With r2SCAN+D3(BJ), we obtain for C2H6N10O2 in P-1 a maximum distance from H to its first-shell neighbors of 1.064 Å.